First-principles data

r2SCAN predicts that Na₂NHSO₃ in Pccn, orthorhombic has an effective mass of holes in the c direction of 10 m_e, an effective mass of holes in the b direction of 12 m_e and a hole effective mass along the a axis of 18 m_e.
r2SCAN predicts that V₂SnCaO₈ in C2/m, monoclinic has an effective mass of holes in the b direction of 1.1 m_e, a hole mass along an axis tilted 13° from [101̄] of 3.0 m_e and an effective hole mass mh parallel to [101] of 6.6 m_e.
r2SCAN gives CrCmO4Cl in C2/m an effective mass of holes in the c direction of 0.68 m_e.
r2SCAN predicts that TaPaRb₂O₆ in P4mm, tetragonal has a hole eff. mass (ab plane) of 1.9 m_e.
r2SCAN predicts that Cu₂YLaO₂S₂ in P4mm, tetragonal has a hole eff. mass (ab plane) of 0.90 m_e and an effective mass of holes in the c direction of 4.0 m_e.
r2SCAN+rVV10 gives ZnYCsTe₃ in Cmcm, orthorhombic a hole effective mass along the a axis of 0.19 m_e, an effective mass of holes in the c direction of 1.3 m_e and an effective mass of holes in the b direction of 2.4 m_e.
r2SCAN+rVV10 gives ordered Mg₀.₅Hg₀.₅Se in Pna2₁, orthorhombic an effective mass of holes in the b direction of 1.1 m_e, a hole effective mass along the a axis of 1.4 m_e and an effective mass of holes in the c direction of 1.7 m_e.
r2SCAN predicts that ThRb₄O₄ in C2/m, monoclinic has a mh at 14° to the (001) plane normal of 1.6 m_e, an effective mass of holes in the b direction of 14 m_e and a hole mass 14° off the a-axis of 32 m_e.
r2SCAN predicts that SnZnF₄ in P1, triclinic has an effective mass of holes in the b direction of 0.94 m_e, a hole effective mass along the a axis of 2.5 m_e and a hole effective mass mh* normal to the (001) plane of 44 m_e.
r2SCAN gives silver antimony sulfide in Pnma, orthorhombic an effective mass of holes in the c direction of 1.2 m_e, an effective mass of holes in the b direction of 1.9 m_e and a hole effective mass along the a axis of 4.8 m_e.
r2SCAN gives NbCs₃F₈ in P6₃mc, hexagonal an effective mass of holes in the c direction of 4.7 m_e.
r2SCAN+rVV10 predicts that VSeCl in C2/m, monoclinic has a mh at 24° to the (001) plane normal of 2.4 m_e, a hole mass along an axis tilted 4° from [101̄] of 4.6 m_e and an effective mass of holes in the b direction of 8.6 m_e.
r2SCAN+rVV10 predicts that C₁₄H₁₂N₄PbS₂ in Pc, monoclinic has an effective mass of holes in the b direction of 2.2 m_e, a mh at 12° to the (001) plane normal of 15 m_e and a hole mass 12° off the a-axis of 23 m_e.
r2SCAN+rVV10 gives NpNaRb₂S₄ in P2/m, monoclinic an effective mass of holes in the b direction of 1.2 m_e.
r2SCAN+rVV10 gives C6H7NS in P-1 a hole mass 15° off the (010) normal of 14 m_e, a hole mass 17° off the a-axis of 27 m_e and a mh at 13° to the (001) plane normal of 40 m_e.
r2SCAN+U+rVV10 predicts that CrCaCs₂Br₆ in C2/m, monoclinic has a hole effective mass along the a axis of 2.4 m_e and an effective mass of holes in the b direction of 11 m_e.